First-principles data

When Rb4PtO4 [I4/m] is calculated with r2SCAN meta-GGA, the density of states at the Fermi level with spin-orbit coupling is 0.46 per eV per atom and the cohesive energy E_c including the spin-orbit interaction is 3.39 eV per atom.

We ran r2SCAN meta-GGA on YPtGe [Pnma] and found that its mean Y on-site force constant is 109 N/m, its mean Pt on-site force constant is 112 N/m and its mean Ge on-site force constant is 134 N/m.

We ran r2SCAN meta-GGA on AlSiO3(OH) [P21/c, #14] and found that its nearest-neighbour H–O distance is 1.00 Å, its nearest-neighbour Si–O distance is 1.72 Å and its nearest-neighbour Al–O distance is 1.87 Å.

We ran r²SCAN+rVV10 on GeSb2Te4 [R3m, #160] and found that its stiffness coefficient c11 is 81.4 GPa, its stiffness coefficient c12 is 20.6 GPa, its stiffness coefficient c13 is 19.9 GPa, its stiffness coefficient c33 is 34.4 GPa, its stiffness coefficient c44 is 24.2 GPa and its stiffness coefficient c14 is 12.5 GPa.

When MgNi5P3 [Cmcm, #63] is calculated with r2SCAN meta-GGA, the unscreened plasma frequency is 2.54 eV, the RMS Fermi velocity is 2.75 ×10⁵ m/s, the product of electrical resistivity ρ and carrier mean free path λ is 23.1 ×10⁻¹⁶ Ω m², the ω_p,min is 2.07 eV, the largest intraband plasma frequency is 2.75 eV and the resistivity–mean free path product along the best axis is 19.6 ×10⁻¹⁶ Ω m².

When Sr7GaTi6Ir2O24 [P1, #1] is calculated with r2SCAN meta-GGA, the density is 6.04 g/cm³, the formation energy with respect to competing phases is 68 meV/atom and the cohesive energy (E_coh) is 6.09 eV per atom.

When a TaGe2(0001) slab [P6222, #180] is calculated with DFT (PBEsol), the surface formation energy is 2.00 J/m².

We ran r2SCAN meta-GGA on Sc2TiAl3 [P63/mmc, #194] and found that its maximum sphere-projected spin moment is 0.47 μ_B.

When quadruple perovskite BiMn7O12 [C2/m, #12] is calculated with r²SCAN+U, the EFG V_zz (Bi) is 3.80 ×10²¹ V/m², the bismuth electric field gradient (EFG) asymmetry parameter is 0.78, the absolute value of eQV_zz/h at the bismuth nucleus is 38.8 MHz and the highest Bi NQR frequency is 6.14 MHz.

When Sr2CoO3 [Immm, #71] is calculated with r2SCAN meta-GGA, the ΔE_f is -2.39 eV per atom.

We ran SevenNet-0 (machine-learned potential) on CsRbLa2O4 [P-6m2, #187] and found that its cell volume per atom is 20.8 A^3/atom.

We ran r2SCAN meta-GGA on Ag2BiAlS4 [Pmn21] and found that its bulk modulus B is 47 GPa.